Simulation summary

V2CrIr9 in P4/mmm / r2SCAN + spin-orbit coupling / orbital moments (spins along c, Cr) 0.062 μB / orbital moments (spins along a, Cr) 0.042 μB
Mg2SnO4 in Pbam, at 600 K / r2SCAN meta-GGA / frequency below which heat is carried in 100 nm grains (50%) 123 cm-1 / frequency below which heat is carried in 100 nm grains (90%) 384 cm-1